C6H2Cl4 (P21/c) / r2SCAN+rVV10 shifted to the HSE06 gap / photon energy at which the direct absorption coefficient reaches 1 μm⁻¹: 4.70 eV / calculated onset–gap separation (E_onset − E_gap): 0.22 eV / photon energy at which the direct absorption coefficient reaches 10 μm⁻¹: 4.73 eV / direct contribution to the absorption coefficient at 589 nm: 0.00 per μm / ideal PCE at 0.5 μm absorber thickness (direct transitions only): 0.0 %
monoclinic C5H7N2O3PZn (No. 14) / r2SCAN+rVV10 shifted to the HSE06 gap / photon energy at which the direct absorption coefficient reaches 1 μm⁻¹: 4.06 eV / calculated onset–gap separation (E_onset − E_gap): 0.03 eV / photon energy at which the direct absorption coefficient reaches 10 μm⁻¹: 4.32 eV / direct contribution to the absorption coefficient at 589 nm: 0.00 per μm / ideal PCE at 0.5 μm absorber thickness (direct transitions only): 0.0 %
monoclinic Rb3CeAc2Se6 (No. 12) / r2SCAN+rVV10 shifted to the HSE06 gap / photon energy at which the direct absorption coefficient reaches 1 μm⁻¹: 4.99 eV / calculated onset–gap separation (E_onset − E_gap): 1.82 eV / photon energy at which the direct absorption coefficient reaches 10 μm⁻¹: 5.27 eV / direct contribution to the absorption coefficient at 589 nm: 0.00 per μm / ideal PCE at 0.5 μm absorber thickness (direct transitions only): 0.5 %
monoclinic PbAcO2F (No. 11) / r2SCAN shifted to the HSE06 gap / photon energy at which the direct absorption coefficient reaches 1 μm⁻¹: 3.85 eV / calculated onset–gap separation (E_onset − E_gap): 0.23 eV / photon energy at which the direct absorption coefficient reaches 10 μm⁻¹: 4.61 eV / direct contribution to the absorption coefficient at 589 nm: 0.00 per μm / ideal PCE at 0.5 μm absorber thickness (direct transitions only): 0.2 %
rhombohedral Ca3ScRhO6 (No. 167) / r2SCAN shifted to the HSE06 gap / photon energy at which the direct absorption coefficient reaches 1 μm⁻¹: 4.41 eV / calculated onset–gap separation (E_onset − E_gap): 0.15 eV / photon energy at which the direct absorption coefficient reaches 10 μm⁻¹: 4.58 eV / direct contribution to the absorption coefficient at 589 nm: 0.00 per μm / ideal PCE at 0.5 μm absorber thickness (direct transitions only): 0.0 %
triclinic C11H11N3O4 (No. 2) / r2SCAN+rVV10 shifted to the HSE06 gap / photon energy at which the direct absorption coefficient reaches 1 μm⁻¹: 2.95 eV / calculated onset–gap separation (E_onset − E_gap): 0.03 eV / direct contribution to the absorption coefficient at 589 nm: 0.00 per μm / ideal PCE at 0.5 μm absorber thickness (direct transitions only): 4.3 %
monoclinic (N2H6)(H2PO4)2 (No. 14) / r2SCAN+rVV10 shifted to the HSE06 gap / photon energy at which the direct absorption coefficient reaches 1 μm⁻¹: 8.37 eV / calculated onset–gap separation (E_onset − E_gap): 0.53 eV / photon energy at which the direct absorption coefficient reaches 10 μm⁻¹: 9.23 eV / direct contribution to the absorption coefficient at 589 nm: 0.00 per μm / ideal PCE at 0.5 μm absorber thickness (direct transitions only): 0.0 %
tetragonal Rb2SeBr4 (No. 139) / r2SCAN+rVV10 shifted to the HSE06 gap / photon energy at which the direct absorption coefficient reaches 1 μm⁻¹: 3.96 eV / calculated onset–gap separation (E_onset − E_gap): 1.13 eV / photon energy at which the direct absorption coefficient reaches 10 μm⁻¹: 3.99 eV / direct contribution to the absorption coefficient at 589 nm: 0.00 per μm / ideal PCE at 0.5 μm absorber thickness (direct transitions only): 1.8 %
trigonal C6H15NO4 (No. 147) / r2SCAN+rVV10 shifted to the HSE06 gap / photon energy at which the direct absorption coefficient reaches 1 μm⁻¹: 7.48 eV / calculated onset–gap separation (E_onset − E_gap): 0.21 eV / photon energy at which the direct absorption coefficient reaches 10 μm⁻¹: 8.50 eV / direct contribution to the absorption coefficient at 589 nm: 0.00 per μm / ideal PCE at 0.5 μm absorber thickness (direct transitions only): 0.0 %
Ca5SnBr12 (C2/m) / r2SCAN+rVV10 shifted to the HSE06 gap / photon energy at which the direct absorption coefficient reaches 1 μm⁻¹: 4.16 eV / calculated onset–gap separation (E_onset − E_gap): 0.01 eV / photon energy at which the direct absorption coefficient reaches 10 μm⁻¹: 4.55 eV / direct contribution to the absorption coefficient at 589 nm: 0.00 per μm / ideal PCE at 0.5 μm absorber thickness (direct transitions only): 0.0 %
monoclinic Ge2OF5 (No. 12) / r2SCAN shifted to the HSE06 gap / photon energy at which the direct absorption coefficient reaches 1 μm⁻¹: 5.77 eV / calculated onset–gap separation (E_onset − E_gap): 0.59 eV / photon energy at which the direct absorption coefficient reaches 10 μm⁻¹: 6.22 eV / direct contribution to the absorption coefficient at 589 nm: 0.00 per μm / ideal PCE at 0.5 μm absorber thickness (direct transitions only): 0.0 %
triclinic NaC10NF14 (No. 2) / r2SCAN+rVV10 shifted to the HSE06 gap / photon energy at which the direct absorption coefficient reaches 1 μm⁻¹: 5.51 eV / calculated onset–gap separation (E_onset − E_gap): 0.40 eV / photon energy at which the direct absorption coefficient reaches 10 μm⁻¹: 5.66 eV / direct contribution to the absorption coefficient at 589 nm: 0.00 per μm / ideal PCE at 0.5 μm absorber thickness (direct transitions only): 0.0 %